Calculated properties

Task: estimate the HSE06 result for F on O's site in amorphous TeO2 (mean over sites) (remark: this method failed its lab check; a learned potential made the glass).
Answer: transition level above valence band (+1/0) 2.96 eV and transition level below conduction band (+1/0) 0.97 eV

Task: estimate the HSE06 result for a complex of a vacant Si site and P at the Si position (VSi–PSi) in β-Si3N4 in P6_3/m (remark: the host may rearrange around P_Si–v_Si(0); the host may rearrange around P_Si–v_Si(-1); P_Si–v_Si can rearrange into a lower defect).
Answer: transition level above valence band (0/-1) 1.26 eV and transition level below conduction band (0/-1) 4.52 eV

Q: What does HSE06 give for a vacant P site (VP) in Mg2 P4 Si1 Sn1 in I-4 (remark: further charges may be stable)?
A: The transition level above valence band (+3/+1) is 0.16 eV, the transition level below conduction band (+3/+1) is 2.18 eV, the transition level above valence band (+1/0) is 1.24 eV, the transition level below conduction band (+1/0) is 1.10 eV, the transition level above valence band (0/-1) is 1.58 eV and the transition level below conduction band (0/-1) is 0.77 eV.

Task: estimate the r²SCAN with HSE06 band edges result for interstitial H (H_i) in tetragonal YSF.
Answer: transition level above valence band (+1/0) 2.26 eV and transition level below conduction band (+1/0) 0.02 eV

Task: estimate the r²SCAN with HSE06 band edges result for a vacant Se site (VSe) in Cu2 Mg1 S1 Se3 Si1 in Cm (Wyckoff position 2a (0.64, 0, 0.23)).
Answer: transition level above valence band (+2/0) 0.49 eV, transition level below conduction band (+2/0) 1.72 eV, transition level above valence band (0/-1) 1.62 eV, transition level below conduction band (0/-1) 0.60 eV, transition level above valence band (-1/-2) 1.89 eV and transition level below conduction band (-1/-2) 0.32 eV

Q: What does r²SCAN+rVV10 with HSE06 band edges give for a vacant Al site (VAl) in copper aluminum tin selenide (CuAlSnSe4) in I-4 (remark: further charges may be stable)?
A: The transition level above valence band (-2/-3) is 1.21 eV and the transition level below conduction band (-2/-3) is 0.38 eV.

Q: What does HSE06 give for N at the O position (NO) in La2 O5 Si1 in P2_1/c (on the 4e position, fractional coordinates 0.29, 0.07, 0.37)?
A: The transition level above valence band (0/-1) is 1.99 eV and the transition level below conduction band (0/-1) is 4.24 eV.

Q: What does HSE06 give for a vacant Te site (VTe) in Bi1 Sb3 Te6 in R3m (Wyckoff position 3a (0, 0, 0.91)) (remark: further charges may be stable)?
A: The transition level above valence band (+2/0) is 0.42 eV and the transition level below conduction band (+2/0) is 0.11 eV.

Q: What does r²SCAN with HSE06 band edges give for O on N's site in Ga3AlN4 in P-43m?
A: The transition level above valence band (+1/0) is 3.59 eV and the transition level below conduction band (+1/0) is 0.04 eV.

Q: What does HSE06 give for H vacancy in C22H8F8 in P-1 (site 2i at 0.52 0.44 0.86)?
A: The transition level above valence band (0/-1) is 3.04 eV and the transition level below conduction band (0/-1) is 0.39 eV.

Task: estimate the DD-RSH-CAM result for interstitial H (H_i) in barium strontium oxide (Ba2SrO3) in Immm.
Answer: transition level above valence band (+1/-1) 3.87 eV and transition level below conduction band (+1/-1) 1.02 eV

Task: estimate the r²SCAN with HSE06 band edges result for Sc on Te's site in Sc2TeO6 in P42/mnm.
Answer: transition level above valence band (-2/-3) 1.39 eV and transition level below conduction band (-2/-3) 2.96 eV

Task: estimate the HSE06 result for a complex of a vacant Te site and As at the Te position (VTe–AsTe) in zinc blende CdTe in F-43m (remark: the host may rearrange around As_Te–v_Te(-1)).
Answer: transition level above valence band (+1/-1) 1.35 eV and transition level below conduction band (+1/-1) 0.16 eV

Task: estimate the r²SCAN with HSE06 band edges result for interstitial H (H_i) in yttrium tungsten oxide (Y6WO12) in R-3.
Answer: transition level above valence band (+1/-1) 3.54 eV and transition level below conduction band (+1/-1) 1.00 eV

Task: estimate the DD-RSH-CAM result for a Sb-on-La antisite (SbLa) in La1 O9 Sb3 in Cmcm (remark: further charges may be stable).
Answer: transition level above valence band (+1/0) 1.06 eV and transition level below conduction band (+1/0) 4.00 eV

Q: What does r²SCAN with HSE06 band edges give for Co on Zr's site in Pb2ZrTiO6 in P4mm (remark: further charges may be stable)?
A: The transition level above valence band (+1/-1) is 0.49 eV, the transition level below conduction band (+1/-1) is 2.98 eV, the transition level above valence band (-1/-2) is 1.72 eV, the transition level below conduction band (-1/-2) is 1.76 eV, the transition level above valence band (-2/-3) is 3.17 eV and the transition level below conduction band (-2/-3) is 0.30 eV.

Q: What does HSE06 give for Be at the Hf position (BeHf) in a-O-Hf (33.3 at.% Hf, balance O) (avg. over sites) (remark: this method failed its lab check; a learned potential made the glass)?
A: The transition level above valence band (0/-1) is 2.45 eV, the transition level below conduction band (0/-1) is 3.17 eV, the transition level above valence band (-1/-2) is 1.33 eV, the transition level below conduction band (-1/-2) is 4.29 eV, the transition level above valence band (0/-2) is 1.89 eV and the transition level below conduction band (0/-2) is 3.73 eV.

Task: estimate the r²SCAN with HSE06 band edges result for V vacancy in BiVO4 in Pbcn (remark: further charges may be stable).
Answer: transition level above valence band (-1/-5) 1.78 eV and transition level below conduction band (-1/-5) 1.96 eV

Q: What does HSE06 give for a complex of S at the O position and Hf at the Si position (SO–HfSi) in α-quartz SiO2 in P3_221 (remark: some electrons of Hf_Si–S_O(-2) may be the host's own; the host may rearrange around Hf_Si–S_O(-2))?
A: The transition level above valence band (0/-2) is 7.07 eV and the transition level below conduction band (0/-2) is 0.71 eV.

Q: What does HSE06 give for a vacant Sb site (VSb) in Cd2 K3 O6 Sb1 in C2/m?
A: The transition level above valence band (-4/-5) is 3.00 eV and the transition level below conduction band (-4/-5) is 0.33 eV.

Q: What does r²SCAN with HSE06 band edges give for Se vacancy in HgGa4P4Se in R3m (remark: further charges may be stable)?
A: The transition level above valence band (+2/0) is 0.04 eV, the transition level below conduction band (+2/0) is 1.59 eV, the transition level above valence band (0/-2) is 0.88 eV and the transition level below conduction band (0/-2) is 0.76 eV.

Task: estimate the HSE06 result for interstitial H (H_i) in ordered Cd0.2Zn0.8Se in I-4m2.
Answer: transition level above valence band (+1/-1) 1.73 eV and transition level below conduction band (+1/-1) 0.38 eV

Task: estimate the HSE06 result for B at the Si position (BSi) in 8H-SiC in P6_3mc (Wyck. 2b, frac. coords. 1/3 2/3 0.75) (remark: further charges may be stable).
Answer: transition level above valence band (0/-1) 0.48 eV and transition level below conduction band (0/-1) 2.18 eV
Experiment gives SiC (6H, P63mc) a defect level above the valence band of 0.73 eV (for B, deep boron acceptor, optical ionisation energy) and a defect level above the valence band of 0.39 eV (for B, acceptor, Hall analysis).

Task: estimate the HSE06 result for a vacant Sn site (VSn) in thoreaulite (SnTa2O6) (remark: further charges may be stable).
Answer: transition level above valence band (-1/-2) 0.38 eV and transition level below conduction band (-1/-2) 2.65 eV